## Sr4CaCdO6 (space group C2/m)
OFR2 results
energy of mixing from Sr2CdO3 and Sr2CaO3 in the P-3m1 structure: 0.866 meV/atom